First-principles data

Task: estimate the TM result for HfZr2S3Te3 (Cm).
Answer: density of states within about 0.2 eV of the Fermi level 0.167 states/eV per atom

Q: What does r2SCAN meta-GGA give for Co2NiGe2 (R3m) (-0.8% uniaxial strain along [11-20])?
A: The density of states within about 0.2 eV of the Fermi level is 0.488 states/eV per atom, the energy relative to the unstrained cell is 0.361 meV/atom and the uniaxial stress, positive in tension is -1.232 GPa.

Q: What does DFT (PBEsol) give for the (100) CaAg2Zn2 surface (I4/mmm) (8.2 Å film) (remark: doubtful)?
A: The density of states within about 0.2 eV of the Fermi level is 0.461 states/eV per atom.

Task: estimate the r2SCAN meta-GGA result for the (110) L10 FeNi surface (P4/mmm) (7.0 Å film).
Answer: density of states within about 0.2 eV of the Fermi level 0.927 states/eV per atom, spin polarisation near the Fermi level -68.26 % and largest spin moment on one atom 3.135 μB

Task: estimate the DFT (PBEsol) result for HfZrTa2N4 (Pmm2).
Answer: density of states within about 0.2 eV of the Fermi level 0.302 states/eV per atom, shear modulus (Hill average) 176.2 GPa, Young's modulus (Hill average) 445.3 GPa, Poisson's ratio (Hill average) 0.264, longitudinal speed of sound in a polycrystal 6.492 km/s and transverse speed of sound in a polycrystal 3.679 km/s

Task: estimate the r2SCAN meta-GGA result for TiNb4Pt3 (Cmmm).
Answer: density of states within about 0.2 eV of the Fermi level 0.846 states/eV per atom

Q: What does LDA (VWN)+SOC give for YVB4 (P6/mmm)?
A: The density of states within about 0.2 eV of the Fermi level is 0.211 states/eV per atom.

Task: estimate the MS-PBEl result for Zr2RuPt3Si4 (P-4m2) (at 20 GPa).
Answer: density of states within about 0.2 eV of the Fermi level 0.327 states/eV per atom

Q: What does HSE06 hybrid DFT give for La2Cr2CSi2 (I4/mmm) (at 6 GPa)?
A: The density of states within about 0.2 eV of the Fermi level is 0.481 states/eV per atom.

Q: What does MS2 give for ordered Ge0.25Si0.75 (Cc) (+3% uniaxial strain along [100])?
A: The density of states within about 0.2 eV of the Fermi level is 0.029 states/eV per atom, the energy relative to the unstrained cell is 8.476 meV/atom and the uniaxial stress, positive in tension is 4.869 GPa.

Q: What does HSE06 hybrid DFT give for PtCo8 (I4/mmm)?
A: The density of states within about 0.2 eV of the Fermi level is 0.412 states/eV per atom, the spin polarisation near the Fermi level is -53.34 % and the largest spin moment on one atom is 2.068 μB.

Q: What does HSE06 hybrid DFT give for Zn3SnS2Se2 (Cmmm)?
A: The density of states within about 0.2 eV of the Fermi level is 0.119 states/eV per atom.

Q: What does HISS give for CrOs3 (Pmmn)?
A: The density of states within about 0.2 eV of the Fermi level is 0.555 states/eV per atom, the shear modulus (Hill average) is 233.9 GPa, the Young's modulus (Hill average) is 595.5 GPa, the Poisson's ratio (Hill average) is 0.273, the longitudinal speed of sound in a polycrystal is 6.146 km/s and the transverse speed of sound in a polycrystal is 3.434 km/s.

Task: estimate the optPBE-vdW result for ZnGeSb (P-3m1).
Answer: density of states within about 0.2 eV of the Fermi level 0.213 states/eV per atom

Q: What does r2SCAN meta-GGA give for IrPtNi2Al4 (I4mm)?
A: The density of states within about 0.2 eV of the Fermi level is 0.435 states/eV per atom.

Q: What does PBEsol+SOC give for Ru3AlNi2 (P3m1)?
A: The density of states within about 0.2 eV of the Fermi level is 0.833 states/eV per atom.